First-principles data

According to rVV10, ZrSn₂SSe₅ (P3m1) has a conventional cell volume of 235.2 Å³ and a number of formula units Z of 1. At the MACE-MPA-0 (machine-learned potential) level, MgNi2-type TiCo₂ shows a conventional cell volume (24 atoms) of 299.8 Å³. At the HSEsol level, CaHf2SiO7 (Cmcm) shows a conventional cell volume (Z = 4) of 464.6 Å³. At the r²SCAN+rVV10 level, tetragonal bismuth oxybromide (P4/nmm) shows a conventional cell volume (Z = 2) of 125.3 Å³ and a volume per atom of 20.89 Å³. At the optB86b-vdW level, silicon disulfide (P6₃22) shows a conventional cell volume (Z = 4) of 335.8 Å³. At the DFT-r2SCAN level, potassium tetrachloroplatinate (P4/mmm) shows a conventional cell volume (Z = 1) of 203.4 Å³ and a volume per atom of 29.05 Å³. At the DFT-PBEsol level, the Pt-In compound Pt₃In (P6₃/mmc) shows a conventional cell volume of 128.0 Å³, a number of formula units Z of 2 and a volume per atom of 16.00 Å³. At the vdW-DF-C09 level, Mg₂CdZnSeS₃ (Cm) shows a conventional cell volume of 376.6 Å³ and a number of atoms in the cell of 16. According to DFT-r2SCAN, ThVO4F (C2/m) has a conventional cell volume of 461.2 Å³, a number of atoms in the cell of 28 and a volume per atom of 16.47 Å³. According to DFT-PBEsol, AgCd₂InSe₂S₂ (Fmm2) has a conventional cell volume (Z = 4) of 828.9 Å³. According to r²SCAN+SOC, InAl₄Sb₂As₃ (I-4m2) has a conventional cell volume of 529.7 Å³ and a number of formula units Z of 2. According to CHGNet 0.3.0+D3(BJ) (machine-learned potential), aluminum niobate (P-4m2) has a conventional cell volume of 60.11 Å³, a number of atoms in the cell of 6 and a volume per atom of 10.02 Å³. According to DFT-r2SCAN, the La-Ni-Au compound La₃NiAu (C2/m) has a conventional cell volume (Z = 4) of 563.8 Å³. At the HSE06+D3(BJ) level, indium phosphide (P4/nmm) shows a conventional cell volume of 82.37 Å³ and a number of atoms in the cell of 4. At the DFT-r2SCAN level, manganese phosphide (P6₃/mmc) shows a conventional cell volume (Z = 2) of 56.36 Å³ and a volume per atom of 14.09 Å³. At the DFT-r2SCAN level, the gallium zirconium tin oxide Ga₄Zr₂SnO₁₂ (C2/m) shows a conventional cell volume (Z = 2) of 459.4 Å³. According to r²SCAN+rVV10, Rb3H2I3 (P-1) has a conventional cell volume (8 atoms) of 286.5 Å³. At the PET-MAD-S 1.6 (machine-learned potential) level, Al₅C₃P (P6₃mc) shows a conventional cell volume (Z = 2) of 238.2 Å³ and a volume per atom of 13.23 Å³. According to DFT-r2SCAN, Ga₅GeBiAs₃ (Cm) has a conventional cell volume of 488.2 Å³ and a number of formula units Z of 2. According to DFT-r2SCAN, Cu2MgSnSe4 (Pmn21) has a conventional cell volume of 384.6 Å³ and a number of formula units Z of 2. At the r²SCAN-L level, Ga₄AsP₃ (I-42m) shows a conventional cell volume of 333.2 Å³, a number of atoms in the cell of 16 and a volume per atom of 20.82 Å³. According to MACE-MPA-0 (machine-learned potential), the Y-Pt-Al compound Y₂Pt₆Al (C2/m) has a conventional cell volume of 332.1 Å³ and a number of atoms in the cell of 18. According to DFT-r2SCAN, LaSc2Fe9 (R-3m) has a conventional cell volume (hexagonal axes, 36 atoms) of 540.7 Å³ and a volume per atom of 15.02 Å³. At the r²SCAN+rVV10 level, the actinium cobalt silicide Ac₂CoSi (R3m) shows a conventional cell volume (hexagonal axes) of 358.2 Å³ and a number of atoms in the cell of 12. According to DFT-r2SCAN, Ti3Ga5 (Pmmm) has a conventional cell volume (Z = 1) of 123.6 Å³. According to MS1, the zinc indium aluminum selenide ZnInAlSe₄ (I-4) has a conventional cell volume (14 atoms) of 370.4 Å³. According to GFN1-xTB (tight binding), B8 aluminum phosphide has a conventional cell volume (Z = 2) of 70.19 Å³. At the DFT-HSE06 level, the sodium platinum selenide Na₂Pt₃Se₄ (Fmmm) shows a conventional cell volume (36 atoms) of 854.9 Å³. According to r²SCAN+U, MoAsO4 (Cc) has a conventional cell volume (24 atoms) of 271.4 Å³. According to DFT-r2SCAN, the Ru-Co compound RuCo₂ (I4/mcm) (remark: doubtful) has a conventional cell volume of 156.6 Å³, a number of formula units Z of 4 and a volume per atom of 13.05 Å³. According to MS1, the Sc-Pt-Ga compound Sc₃Pt₂Ga (P4/mmm) has a conventional cell volume of 108.4 Å³ and a number of formula units Z of 1. At the EAM (force field) level, χ-WCo₃ shows a conventional cell volume (Z = 2) of 97.14 Å³.